* tetragonal Ge$_2$ClF$_5$ (I4mm): SCAN0 calculated smallest direct gap 6.360 eV
* HfTiSe2Te2 (P3m1), on the lattice of HfZrSe2Te2: DFT-r2SCAN (remark: doubtful: the gap is so narrow that the bands may be crossed or inverted) calculated smallest direct gap 0.169 eV